[DFT (r2SCAN)] ilmenite-type NiTiO3 (remark: other calculations of this phase find no net moment): magnetic moment = 2.0 μB/formula unit